First-principles data

Ga2HfO5 (space group P-1) | DFT (r2SCAN) | calculated direct band gap: 4.11 eV
Bi2Se2IBr (space group Pm), ε_[001] = +2.4%, uniaxial | MACE-MPA-0+D3(BJ) (machine-learned potential) | wavenumber of the lowest-lying optical phonon at the Brillouin zone centre (negative if imaginary): 37.14 cm^-1